Computed values

r²SCAN+rVV10 run on BaSn2Sb2 in P-3m1, #164 finished: theoretical density = 5.67 g/cm3, cohesive energy per atom = 3.43 eV/atom
r²SCAN+rVV10 run on Mn(CN)2 in P-43m finished: magnetic moment = 0.0 μB per atom
DFT-LDA run on PtNiSiGe(001) surface in P21, #4, 14.1-Å-thick slab finished: density of states N(E) averaged over approximately EF ± 0.2 eV = 0.351 states/eV per atom
DFT (PBEsol) run on antifluorite sodium selenide in Fm-3m, #225 finished: Poisson's ratio (Voigt–Reuss–Hill average) = 0.253, longitudinal sound speed in the polycrystalline material = 4.137 km/s, polycrystalline shear wave velocity = 2.380 km/s, θD from the mean sound velocity = 266.5 K
r2SCAN meta-GGA run on Re2Be2C3 in P63/mmc finished: theoretical density = 11.78 g/cm3, E_compound − E_competing phases = 383 meV per atom, cohesive energy per atom = 6.32 eV/atom, density of states at the Fermi energy = 0.43 per eV per atom
r2SCAN meta-GGA run on MnCu3 in Pm-3m finished: magnetic moment = 0.0 μB per atom
HSE06 hybrid DFT run on Li2SnF6 (lithium hexafluorostannate) in R-3, #148 finished: computed minimum direct energy gap = 7.69 eV
r²SCAN+D4 run on GeBr2 (germanium dibromide) in R-3m, #166 finished: enthalpy of formation = -0.5 eV/atom
r²SCAN+rVV10 run on Mg3GaAlO6 in R3m, #160, +1.5% [0001] uniaxial strain finished: computed VBM–CBM gap = 3.8 eV
DFT (PBEsol) run on WMoCGe in P3m1, #156 finished: density of states N(E) averaged over approximately EF ± 0.2 eV = 0.368 states/eV per atom, average Fermi velocity = 4.563 10⁵ m/s, G_Hill = 162.5 GPa, aggregate Young's modulus Y (VRH) = 407.3 GPa, elastic stiffness c11 = 431.8 GPa, elastic stiffness c12 = 173.6 GPa
vdW-DF3-opt2 run on Y2CF2 in R-3m, #166 finished: magnetic moment = 0.0 μB per atom
r2SCAN meta-GGA run on Rb3ZrBBr10 in R3m, #160 finished: mean atomic volume = 46 Å³/atom
HSE06@PBE run on CdZnS2 in P-4m2, #115 finished: computed VBM–CBM gap = 2.5 eV
GW (G0W0@PBE) run on TlSbO2 in P4mm, #99, -2.25% isotropic strain within the (001) plane (remark: doubtful: the step to a band edge, which was taken from another method's bands, may not hold here) finished: computed VBM–CBM gap = 1.3 eV
r2SCAN meta-GGA run on Bi4S3Te3, substitutional phosphorus on the sulfur site (3-fold site) in a sheet, 1 out of 6 (remark: doubtful) finished: electron work function = 5.9 eV
HSE06+D3 run on Na2Mg(SO3)2·2H2O in P-1, #2 finished: enthalpy of formation = -1.6 eV/atom
vdW-DF run on 1T-TiSe2 in P-3m1, sheet, 1 layer finished: density of states N(E) averaged over approximately EF ± 0.2 eV = 0.278 states/eV per atom
an optimally tuned hybrid with spin-orbit coupling run on Rb2Pd3S4 in Fmmm, #69 finished: computed VBM–CBM gap = 2.4 eV
r2SCAN meta-GGA run on rock-salt yttrium phosphide finished: r2SCAN resistivity of a square wire of width 8 nm at room temperature = 131.8 micro-ohm cm, phonon-limited resistivity–density product at room temperature = 149.7 μΩ cm g/cm³
r²SCAN+rVV10 run on Ba2VN3 in Cmce, #64 finished: enthalpy of formation = -1.4 eV/atom
DFT (PBE) run on TiO2 in C2221 (remark: doubtful) finished: hole conductivity effective mass (directional harmonic mean) = 1.452 m_e [experimental value: TiO2 (anatase, I41/amd): hole mass 0.8 m_e]
r2SCAN meta-GGA run on YCrFeSi2 in I-4m2 finished: mean atomic volume = 16 Å³/atom
r²SCAN+rVV10 run on LiZnP in F-43m finished: maximum electromechanical coupling coefficient k_t² = 2.6 %, highest longitudinal piezoelectric charge constant = 5.7 pC/N, maximum longitudinal piezoelectric stress coefficient = 0.72 C/m², highest longitudinal piezoelectric g constant = 44.0 mV m/N, hydrostatic piezoelectric charge coefficient = 0.0 pC/N, largest shear piezoelectric strain constant = 9.9 pC/N
r2SCAN meta-GGA run on Cu2PSe4 in I-42m, #121 finished: theoretical density = 5.00 g/cm3, E_compound − E_competing phases = -7 meV per atom, cohesive energy per atom = 3.22 eV/atom, density of states at the Fermi energy = 0.97 per eV per atom
r2SCAN meta-GGA run on MoIrCu in P2/m, #10 finished: theoretical density = 13.93 g/cm3, E_compound − E_competing phases = 115 meV per atom, cohesive energy per atom = 5.66 eV/atom, density of states at the Fermi energy = 0.53 per eV per atom
r2SCAN meta-GGA run on In3AsSe3 in Amm2, #38 finished: enthalpy of formation = -0.6 eV/atom
r²SCAN+rVV10 run on Ba3Sb2 in R-3c finished: mean atomic volume = 51 Å³/atom
HSE06 hybrid DFT run on AgBiTi2O6 in R3 finished: computed VBM–CBM gap = 3.6 eV
PBEsol+U+V (U and V by linear response) run on perovskite potassium vanadium trifluoride in Pm-3m, #221, element: V finished: maximum atomic moment m_max within PBEsol+U+V = 2.25 μ_B
r2SCAN meta-GGA run on NaLuHg2O4 in P2/m, #10 finished: magnetic moment = 0.0 μB per atom
DFT (PBE) run on CdP4 in P21/c finished: theoretical density = 3.72 g/cm3, cohesive energy per atom = 3.03 eV/atom [experimental value: density 3.9 g/cm³ (monoclinic)]
SevenNet-l3i5 (machine-learned potential) run on Sc4O3Se2S in C2 finished: polycrystalline shear wave velocity = 2.600 km/s, θD from the mean sound velocity = 339.2 K